| formula | symmetry | theory | result |
|---|---|---|---|
| Zn3Pd2Sc | P6/mmm, No. 191 | HSE | volume of the conventional unit cell 97.97 Å³; number of formula units Z 1 |
| CsCl-type CoTi | - | revPBE | volume of the conventional unit cell 27.16 Å³; number of formula units Z 1 |
| BaSrTi2O6 | Imm2 | MACE-MPA-0 (machine-learned potential) | volume of the conventional unit cell (20 atoms) 258.2 Å³; volume per atom 12.91 Å³ |
| Y3Ru2Zn | P4/mmm | GGA-PBEsol | volume of the conventional unit cell 119.8 Å³; number of formula units Z 1 |